DFT results

[GGA-PBE] Au/Pd(100) grown at −2% strain, 285 K and 0.01 ML s⁻¹: barrier for diffusion down a step = 0.483 eV